| Compound | Symmetry | Method | Remark | Result |
|---|---|---|---|---|
| orthorhombic Hf₂NbO₆Br | #40 | r2SCAN+rVV10 | - | total spin moment 0.00 μB per formula unit |
| Nb3Co2Au3 | P4/mmm | r²SCAN | - | magnetic moment 0.00 μB/formula unit |
| tetragonal Ag₃PS₄ | #121 | r2SCAN+rVV10 | - | net magnetisation 0.00 μB per formula unit |
| orthorhombic TaWRu₂Co₂ | #44 | WC | another spin order may be lower | total spin moment per formula unit 0.66 μB |
| CuIrO2 | R-3m | HSE | - | magnetic moment 0.00 μB/formula unit |
| CoZnO2 | P-4m2 | r²SCAN | - | total magnetic moment per formula unit 0.00 μB |
| tetragonal MnAl₂Te₄ | #82 | r2SCAN+rVV10 | - | magnetic moment 0.00 μB per formula unit |
| triclinic Zn₆VO₄(PO₄)₃ | #1 | HSE | - | net magnetisation 0.00 μB per formula unit |
| AgCuTiTe3 | C2/m | r2SCAN+rVV10 | - | net moment per formula unit 0.00 μB |
| Zr2Be2Te | R-3m | rev-vdW-DF2 | - | net magnetic moment 0.00 μB per formula unit |
| orthorhombic Lu₃NbO₇ | #20 | r²SCAN | - | magnetic moment 0.00 μB/formula unit |
| rhombohedral Cs₂Cu₃SnF₁₂ | #166 | r2SCAN+rVV10 | the magnetic order is undecided | net magnetisation 1.00 μB per formula unit |
| monoclinic Fe₅Ga | #12 | HSE | - | magnetic moment 14.02 μB/formula unit |
| tetragonal V₄MnRu | #123 | r²SCAN | - | net magnetic moment 0.00 μB per formula unit |
| tetragonal Sr₃FeRuO₇ | #107 | r2SCAN+U | - | total spin moment per formula unit 0.00 μB |
| tetragonal Bi₂O₂BrCl | #129 | r2SCAN+D4 | - | magnetic moment 0.00 μB per formula unit |
| rhombohedral Er₂ScNi₂ | #148 | r²SCAN | 4f moments left out | total magnetic moment 0.00 μB/formula unit |
| orthorhombic LiTlTe | #62 | r2SCAN+rVV10 | - | total spin moment per formula unit 0.00 μB |
| cubic V₆FeCo | #200 | r²SCAN | - | magnetic moment per formula unit 0.00 μB |
| Rb2IrClBr5 | I4mm | r²SCAN | - | magnetic moment 1.00 μB/formula unit |
| tetragonal TiNbAu₈Ag₂ | #123 | GGA-PBEsol | - | net magnetic moment 0.2 μB/formula unit |
| NaLi2MoO4 | P-421m | HSE | another spin order may be lower | total magnetic moment per formula unit 0.94 μB |
| monoclinic HfZrCoNi₃Si₄ | #3 | r2SCAN+rVV10 | another spin order may be lower | magnetic moment 1.40 μB/formula unit |
| hexagonal NpI₃ | #176 | GGA-PBEsol | not the ground state | net magnetic moment 4.0 μB per formula unit |